Calculated properties

At the r²SCAN level, the (103) surface of tetragonal Mg3Pt17Ga4 [P422] shows a r2SCAN-calculated adsorption energy E_ads for CO of -2.12 eV.